Simulation summary

[r2SCAN+U] Ca3V2Si4O14 (C2/c): theoretical min. direct gap = 1.60 eV
[r2SCAN with HSE06 band edges] Mg3TeO6 (R3), substitutional Cl impurity at the O site, on the 9b lattice site at 0.05, 0.37, 0.28: E_ZPL (hole capture, initial charge 0) = 4.02 eV, reorganization energy for hole capture by the q = 0 defect = 1.44 eV, average vibrational quantum for hole capture by a center of charge 0 = 65 meV, Huang–Rhys factor (lower bound) for hole capture in the 0 charge state = 22.1, classical barrier height Eb for nonradiative h⁺ capture at q = 0 = 1.16 eV, PL peak position for radiative hole capture by the 0 charge state = 2.58 eV
[PET-OMat-S (machine-learned potential)] Ta2WGe2 (P4/mbm): formation energy from the elements = -0.07 eV atom⁻¹
[r2SCAN with HSE06 band edges] BaZn(BO3)F (P-6), substitutional Li impurity at the Zn site (remark: further charges may be stable): 300 K emission peak width (FWHM) for capture of a CBM electron by the 0 charge state = 0.82 eV